compound, symmetry, method, remark, result
La2Sr2O5, Cmce, DFT-PBEsol, -, volume of the conventional unit cell (Z = 4) 558.8 Å³; volume per atom 15.52 Å³
Ga3AlP3As, R3m, DFT-PBEsol, -, "unit cell volume (hexagonal axes, 24 atoms) 498.9 Å³"
Ni3Sc2Si2, Pbam, DFT (r2SCAN), -, conventional cell volume 195.0 Å³; number of formula units Z 2
Cu2Y2Se, P-6m2, DFT-PBEsol, -, unit cell volume (Z = 1) 103.8 Å³
Ni3Ga2Ge, P6/mmm, DFT (r2SCAN), -, unit cell volume (Z = 2) 166.0 Å³
InTi8, I4/mmm, hybrid DFT (HSE06), -, volume of the conventional unit cell (18 atoms) 317.6 Å³
SnAg2Ca8, C2/m, DFT (r2SCAN), -, unit cell volume 726.0 Å³; number of formula units Z 2
K2LiLuCl6, R-3m, MACE-MPA-0 (machine-learned potential), -, "volume of the unit cell (hexagonal axes, 60 atoms) 1671 Å³"
Zn2SrBa2P4, C2/m, LAK, -, volume of the conventional unit cell (18 atoms) 461.2 Å³
LaTeI, Pmmn, r2SCAN+rVV10, -, volume of the unit cell (Z = 2) 258.2 Å³
W6SrS8, R-3, DFT (r2SCAN), doubtful: the cell's symmetry or starting geometry may have kept it from a lower structure, unit cell volume (hexagonal axes) 869.0 Å³; number of formula units Z 3
ZnRbP, P63/mmc, WC, -, conventional cell volume 153.1 Å³; number of atoms in the cell 6; volume per atom 25.51 Å³
BAl3N2As2, Cm, hybrid DFT (HSE06), -, cell volume 222.3 Å³; number of formula units Z 2
magnesium germanium nitride, P3m1, DFT-PBEsol, -, unit cell volume (4 atoms) 47.88 Å³
BaAu4As2, C2/m, DFT-PBEsol, -, volume of the conventional unit cell (Z = 2) 325.4 Å³
L10 MnGa, P4/mmm, DFT (r2SCAN), -, cell volume (2 atoms) 28.24 Å³